Computed values

At the r2SCAN+rVV10 level, C5H5BrCuN3O2 in P21/c shows a minimum copper–bromine bond distance d_min of 2.45 angstrom. At the r²SCAN level, Ti2Ir2PdCuAl2 in P-4m2 shows a minimum iridium–aluminum bond distance d_min of 2.63 angstrom, a minimum titanium–copper bond distance d_min of 2.63 angstrom, a minimum titanium–iridium bond distance d_min of 2.63 angstrom and a minimum palladium–aluminum bond distance d_min of 2.66 angstrom. According to r2SCAN+U+rVV10, the cesium barium manganese iodide CsBaMn2I8 in P-3 has a minimum manganese–iodine bond distance d_min of 2.66 angstrom, a minimum barium–iodine bond distance d_min of 3.42 angstrom and a minimum cesium–iodine bond distance d_min of 4.28 angstrom. According to r²SCAN, Ta4Nb3Co6 intermetallic in R-3m has a shortest Co–Co bond length of 2.42 angstrom, a minimum niobium–cobalt bond distance d_min of 2.50 angstrom, a shortest Nb–Nb bond length of 2.52 angstrom, a minimum tantalum–cobalt bond distance d_min of 2.70 angstrom and a minimum tantalum–niobium bond distance d_min of 2.71 angstrom. At the r²SCAN level, ErCo2Ge2 in I4/mmm shows a minimum cobalt–germanium bond distance d_min of 2.31 angstrom and a minimum erbium–germanium bond distance d_min of 3.08 angstrom. At the r²SCAN level, Sc3ZnGa2 in P-3m1 shows a minimum scandium–gallium bond distance d_min of 2.84 angstrom and a minimum scandium–zinc bond distance d_min of 2.88 angstrom. At the r²SCAN level, ScZrFeCo in F-43m shows a minimum scandium–cobalt bond distance d_min of 2.74 angstrom, a minimum scandium–iron bond distance d_min of 2.74 angstrom and a minimum zirconium–iron bond distance d_min of 2.74 angstrom. At the r2SCAN+U level, the thallium plutonium tungsten oxide TlPuWO6 in Imma shows a minimum tungsten–oxygen bond distance d_min of 1.91 angstrom, a minimum plutonium–oxygen bond distance d_min of 2.12 angstrom and a minimum thallium–oxygen bond distance d_min of 2.71 angstrom. According to r2SCAN+rVV10, V2O5 in C2/m has a minimum vanadium–oxygen bond distance d_min of 1.58 angstrom. According to r²SCAN, ScMnPdPt in F-43m has a minimum manganese–palladium bond distance d_min of 2.77 angstrom, a minimum manganese–platinum bond distance d_min of 2.77 angstrom and a minimum scandium–palladium bond distance d_min of 2.77 angstrom. At the r²SCAN level, ordered Ba0.8Sr0.2Ag in P4/mmm shows a minimum strontium–silver bond distance d_min of 3.37 angstrom and a minimum barium–silver bond distance d_min of 3.52 angstrom. According to r²SCAN, Sm2Zn17 intermetallic in P6_3/mmc has a shortest Zn–Zn bond length of 2.53 angstrom and a minimum samarium–zinc bond distance d_min of 3.06 angstrom. According to r²SCAN, the lanthanum palladium phosphide LaPdP in I4_1md has a minimum palladium–phosphorus bond distance d_min of 2.42 angstrom and a minimum lanthanum–phosphorus bond distance d_min of 3.18 angstrom. At the r²SCAN level, the sodium mercury gallium fluoride NaHgGaF6 in P-31c shows a minimum gallium–fluorine bond distance d_min of 1.90 angstrom, a minimum mercury–fluorine bond distance d_min of 2.31 angstrom and a minimum sodium–fluorine bond distance d_min of 2.34 angstrom. According to r²SCAN, Zr6Ir5Cu intermetallic in Immm has a minimum zirconium–iridium bond distance d_min of 2.82 angstrom and a minimum zirconium–copper bond distance d_min of 2.83 angstrom. According to r2SCAN+U, the chromium vanadium fluoride CrVF6 in R-3 has a minimum chromium–fluorine bond distance d_min of 1.91 angstrom and a minimum vanadium–fluorine bond distance d_min of 1.94 angstrom. According to r²SCAN, batisite (Na2BaTi2Si4O14) in Ima2 has a minimum silicon–oxygen bond distance d_min of 1.60 angstrom, a minimum titanium–oxygen bond distance d_min of 1.71 angstrom, a minimum sodium–oxygen bond distance d_min of 2.30 angstrom and a minimum barium–oxygen bond distance d_min of 2.81 angstrom. According to r²SCAN, the cobalt nickel gold nitride CoNi2AuN in P4/mmm has a minimum cobalt–nitrogen bond distance d_min of 1.88 angstrom, a minimum nickel–nitrogen bond distance d_min of 1.93 angstrom and a minimum nickel–gold bond distance d_min of 2.69 angstrom. According to r²SCAN, MgCu4Ag intermetallic in F-43m has a shortest Cu–Cu bond length of 2.44 angstrom, a minimum copper–silver bond distance d_min of 2.86 angstrom and a minimum magnesium–copper bond distance d_min of 2.86 angstrom. At the r2SCAN+rVV10 level, K4NaCuO2Se in P4/mmm shows a minimum copper–oxygen bond distance d_min of 1.78 angstrom, a minimum sodium–oxygen bond distance d_min of 2.24 angstrom, a minimum potassium–oxygen bond distance d_min of 2.67 angstrom and a minimum potassium–selenium bond distance d_min of 3.35 angstrom. According to r2SCAN+rVV10, C17H13FO2 in P-1 has a minimum hydrogen–oxygen bond distance d_min of 0.97 angstrom, a minimum carbon–hydrogen bond distance d_min of 1.08 angstrom, a minimum carbon–fluorine bond distance d_min of 1.35 angstrom, a minimum carbon–oxygen bond distance d_min of 1.36 angstrom and a shortest C–C bond length of 1.37 angstrom. At the r2SCAN+U level, the rubidium potassium vanadium fluoride RbK2VF6 in P2_1/c shows a minimum vanadium–fluorine bond distance d_min of 1.95 angstrom, a minimum potassium–fluorine bond distance d_min of 2.62 angstrom and a minimum rubidium–fluorine bond distance d_min of 2.67 angstrom. At the r2SCAN+rVV10 level, the thallium mercury bromide Tl2Hg3Br8 in C2/m shows a minimum mercury–bromine bond distance d_min of 2.46 angstrom and a minimum thallium–bromine bond distance d_min of 3.29 angstrom. At the r2SCAN+rVV10 level, the protactinium sulfide PaS3 in P2_1/m shows a shortest S–S bond length of 2.13 angstrom and a minimum protactinium–sulfur bond distance d_min of 2.61 angstrom. At the r2SCAN+rVV10 level, BaCa3Pt intermetallic in I4mm shows a minimum calcium–platinum bond distance d_min of 2.77 angstrom and a minimum barium–platinum bond distance d_min of 3.03 angstrom. At the r²SCAN level, Au1 C2 S1 Y4 in P-6m2 shows a minimum yttrium–carbon bond distance d_min of 2.51 angstrom, a minimum yttrium–sulfur bond distance d_min of 2.84 angstrom and a minimum yttrium–gold bond distance d_min of 3.02 angstrom. At the r²SCAN level, BaCuZn4 intermetallic in C2/m shows a minimum copper–zinc bond distance d_min of 2.41 angstrom and a minimum barium–zinc bond distance d_min of 3.34 angstrom. According to r²SCAN, Cu2(SeO3)2·H2O in P2_1/c has a minimum hydrogen–oxygen bond distance d_min of 0.98 angstrom, a minimum selenium–oxygen bond distance d_min of 1.69 angstrom and a minimum copper–oxygen bond distance d_min of 1.92 angstrom. According to r2SCAN+rVV10, the tantalum tungsten sulfide TaWS4 in Cmm2 has a minimum tungsten–sulfur bond distance d_min of 2.41 angstrom and a minimum tantalum–sulfur bond distance d_min of 2.44 angstrom. At the r²SCAN level, La2NiSi3 in Fmmm shows a minimum nickel–silicon bond distance d_min of 2.28 angstrom and a minimum lanthanum–silicon bond distance d_min of 3.20 angstrom. According to r²SCAN, Pt2Ga13 intermetallic in P-1 has a minimum platinum–gallium bond distance d_min of 2.43 angstrom and a shortest Ga–Ga bond length of 2.55 angstrom. At the r²SCAN level, PaSc2Os3 intermetallic in P-3m1 shows a minimum scandium–osmium bond distance d_min of 2.77 angstrom and a minimum protactinium–osmium bond distance d_min of 2.83 angstrom.